First-principles data

compound & space group & method & unit-cell volume (Z = 2) [Å³] \\
\hline
Ga3Al2AsN2P2 & Cm, #8 & PET-OMAD-S (machine-learned potential) & 326.7 \\